formula  symmetry  method  remark  total magnetic moment [μB per formula unit]
La2NiCu3  Pmm2, orthorhombic  r2SCAN meta-GGA  -  0.00
triclinic copper tungstate  P-1, triclinic  AM05  not the ground state  0.11